r2SCAN+U predicts that CeBa2RbBr8 in P2/m has a calculated least direct gap of 2.13 eV.

HSE gives K4Cs2SeS2 in P-3m1 a calculated least direct gap of 3.08 eV, a calculated band gap with spin-orbit coupling of 2.95 eV, a density of 2.66 g/cm³ and an energy above competing phases of 20 meV/atom.

HSE gives AgSbS2O8 in R-3 a calculated least direct gap of 4.91 eV, a calculated band gap with spin-orbit coupling of 4.67 eV and a calculated least direct gap with spin-orbit coupling of 4.83 eV.

HSE predicts that PtMn2Ba4O10 in Cmce has a calculated least direct gap of 3.25 eV and a calculated band gap with spin-orbit coupling of 3.11 eV.

HSE gives C10H14O2 in P2_1 a calculated least direct gap of 4.89 eV and a calculated band gap with spin-orbit coupling of 4.89 eV.

HSE predicts that Br2O3 in P-1 has a calculated least direct gap of 2.58 eV.

r2SCAN+rVV10 gives C5H9GdN2O8 in C222_1 a calculated least direct gap of 5.08 eV.

HSE predicts that (NH4)2Mg3(SO4)3(OH)2·2H2O in Cmc2_1 has a calculated least direct gap of 7.23 eV and a calculated band gap with spin-orbit coupling of 7.23 eV.